{"formula": "La2HfZrPt2", "sg": "Ibam", "case": "(001) surface, 9.3 Å film", "xc": "r2SCAN+SOC", "mean density of states in a window of roughly ±0.2 eV centred on E_F [states/eV per atom]": 1.068}